Computed values

compound & symmetry & method & N_5d(E$_{F}$) of Hf in states/(eV·Hf atom) & N_3d(E$_{F}$) of Ni in states/(eV·Ni atom) & N_3d(E$_{F}$) of Cu in states/(eV·Cu atom) & N_3d(E$_{F}$) of Zn in states/(eV·Zn atom) \\
\hline
hexagonal Hf$_{3}$NiCu$_{2}$Zn$_{3}$ & P$\bar{6}$2m, #189 & r²SCAN & 1.25 & 0.67 & 0.16 & 0.017 \\